{"formula": "UHSe₂", "sg": "No. 160", "xc": "r2SCAN+rVV10", "monolayer electron affinity χ [eV]": 5.71, "net moment μ_net of the free-standing layer [μB per formula unit]": 1, "monolayer thickness t (top to bottom atomic plane) [Å]": 3.53, "layer strain upon isolation from the bulk [%]": 0.0, "center-to-center distance between adjacent layers in the bulk [Å]": 6.60, "d_min (interlayer, atom to atom) [Å]": 3.77}
{"formula": "ZrSe₂ (zirconium selenide)", "sg": "No. 187", "case": "layer: kind 1 of 3", "xc": "r2SCAN+rVV10", "monolayer electron affinity χ [eV]": 5.58, "monolayer thickness t (top to bottom atomic plane) [Å]": 3.35, "layer strain upon isolation from the bulk [%]": -1.2, "center-to-center distance between adjacent layers in the bulk [Å]": 6.42, "d_min (interlayer, atom to atom) [Å]": 3.79}
{"formula": "CaZn₂(BO₃)₂", "sg": "No. 147", "xc": "r2SCAN+rVV10", "monolayer electron affinity χ [eV]": 2.05, "monolayer thickness t (top to bottom atomic plane) [Å]": 3.16, "layer strain upon isolation from the bulk [%]": 0.0, "center-to-center distance between adjacent layers in the bulk [Å]": 5.80, "d_min (interlayer, atom to atom) [Å]": 2.68}